Computed values

Ba2IrO4 (I4/mmm), Al at infinite dilution | r²SCAN (remark: it replaces Ir; with a chemical potential of -0.37 eV for the replaced atom) | enthalpy of solution from the pure element -6.74 eV
YPt2Ga (P63/mmc) | r²SCAN | average atomic basin volume of yttrium from Bader analysis 14.2 Å^3 | average atomic basin volume of platinum from Bader analysis 23.1 Å^3 | average atomic basin volume of gallium from Bader analysis 14.2 Å^3
Ni13Cu3 (Amm2) | r²SCAN | DOS at EF 1.20 per eV per atom
CdGa4As4Te (R3m) | r²SCAN | lowest zone-centre optic mode frequency (negative when imaginary) 27.00 cm-1
MnSiO3 (P21/c) | r2SCAN+U | convex hull distance ΔE_hull 0.0 meV atom⁻¹ | ρ_calc 3.78 g/cc [measured: density = 3.819 g/cm³ (primitive clinopyroxene)]
Zr5CoSb3 (P63/mcm) | r²SCAN | unsigned quadrupole coupling constant (QCC) of Sb 87.0 MHz | highest nuclear quadrupole resonance frequency of antimony 23.9 MHz
TiMo8 (I4/mmm) | r²SCAN | atomic volume 15.6 A^3/atom
CaMnNiP2 (I-4m2) | r²SCAN | volume-normalized absorption cross section of a small nanosphere in water (400–700 nm) 16 μm²/μm³ | volume-normalized absorption cross section of a small nanosphere in water (700–1350 nm) 7.3 μm²/μm³
Pb3ZnS2Se2 (R3m), keeping the Pb3CdS2Se2 lattice | SevenNet-0 (machine-learned potential) | lowest zone-centre optic mode frequency (negative when imaginary) -33.57 cm-1
ordered In0.5Al0.5Sb (P-4m2), Mg_In, in the growth environment that most promotes this defect | r2SCAN+rVV10 with HSE06 band edges | formation energy E_f of the defect with charge 0 for a Fermi level at the top of the valence band 0.73 eV | formation energy E_f of the defect with charge -1 for a Fermi level at the top of the valence band 0.76 eV
Ca6Au5Sb (Immm), 121Sb Mössbauer parameters | r²SCAN | Sb Mössbauer isomer shift with respect to InSb 0.75 mm/s | quadrupole coupling eQV_zz at the Sb site 1.23 mm/s | principal EFG component Vzz at the Sb site -2.80 ×10²¹ V/m² | η of the EFG at Sb 0.17
Tl2Y2UTe6 (C2/m) | r2SCAN+rVV10 shifted to the HSE06 gap | long-wavelength refractive index 2.85 | optical dielectric constant 8.11 | n at 589 nm 3.29 | Δn (long-wavelength limit) 0.107 | optical birefringence at 589 nm 0.340 | direct-transition absorption onset at α = 1 × 10⁴ cm⁻¹ 1.54 eV
chalcopyrite-type ZnGeP2, (110) plane strained biaxially by -1.5%, remaining dimensions unchanged | vdW-DF2 | hole eff. mass (directional harmonic avg.) 0.124 m0 | strain energy 5.171 meV atom⁻¹ | average in-plane normal stress (+ tensile, − compressive) -2.397 GPa [measured: unstrained ZnGeP2 (chalcopyrite, I-42d): hole mass = 0.5 m_e]
Pt2SeS (P-4m2), at 600 K | r²SCAN | phonon thermal conductivity 22 W m-1 K-1 | κ_lat without phonon-isotope scattering 22 W m-1 K-1 | lattice thermal conductivity including grain-boundary scattering (100 nm grains) 11 W m-1 K-1 | lattice thermal diffusivity 11 mm²/s | isochoric volumetric heat capacity 2.01 MJ/(m³ K) | heat-capacity-weighted phonon–phonon linewidth in per cent of frequency 0.76
La2Ru4GeSb3 (P-4m2) | revTPSS (remark: doubtful: it includes the strain energy of another functional's geometry) | ΔEf -0.54 eV atom⁻¹
La8Bi3SbTe4 (R-3m) | r2SCAN+rVV10 | DOS at EF 0.46 per eV per atom
danburite (CaSi2B2O8), (1 0 1)-oriented surface, terminated by 2 O, with Ca beneath | r²SCAN | γ_surf 1.01 J/m^2
Ba3Sb4 (Fdd2) | r2SCAN+rVV10 | G 15.9 GPa | E 40.7 GPa | Poisson's coefficient ν 0.28 | ρ_calc 5.40 g/cc | incompressibility K 30.7 GPa | AU 0.23
Mg3Au4Al2 (C2/m) | r²SCAN | gold 5d occupation number per atom 9.7 | occupied Au 5d band center relative to the Fermi level -5.49 eV | aluminum 3p occupation number per atom 2.6 | occupied Al 3p band center relative to the Fermi level -3.70 eV
rock-salt ScP (Fm-3m), electrons | r2SCAN with spin–orbit coupling (remark: The undoped crystal's own electrons and holes change the coefficient by 10 μV/K or more up to 10²¹ per cm³ at 300 K, up to 10²¹ at 600 K and up to 10²¹ at 900 K, and the second set's often at heavier doping and lower temperature too. Those values hang on the overlap, and on giving electrons and holes the same relaxation time. r2SCAN can close a real gap. HSE06 gives these bands no gap) | thermopower S with 1e+18 carriers/cm³ at room temperature -4 uV/K | thermopower S with 1e+19 carriers/cm³ at room temperature -4 uV/K | thermopower S with 1e+20 carriers/cm³ at room temperature -4 uV/K | thermopower S with 1e+21 carriers/cm³ at room temperature -7 uV/K
C10H5Cl2NO2 (P-1) | r2SCAN+rVV10 | nitrogen 2p occupation number per atom 3.5 | occupied N 2p band center relative to the valence band maximum -4.17 eV | chlorine 3p occupation number per atom 5.0 | occupied Cl 3p band center relative to the valence band maximum -3.00 eV
C4H6ClN3O5 (Pca21) | r2SCAN+rVV10 | electron effective mass for density of states calculations 7.8 m0 | effective density of states for electrons at room temperature 5.4e+20 per cm³ | energy of the next conduction band above the lowest one 0.00 eV | mh* 16 m0 | density-of-states mass md* for holes 16 m0 | NV (300 K) 1.6e+21 per cm³
BaYAuTe3 (P21/m) | PET-OMAD-S (machine-learned potential) | lowest zone-centre optic mode frequency (negative when imaginary) 31.74 cm-1
A-La2O3, (Zr_La–H_i) defect complex | HSE | E_bind (isolated defects minus complex) for Fermi level at the host's own trapped hole's level 0.43 eV | E_bind (isolated defects minus complex) for Fermi energy at mid-gap 0.43 eV | E_bind (isolated defects minus complex) for Fermi energy at the conduction band edge 0.20 eV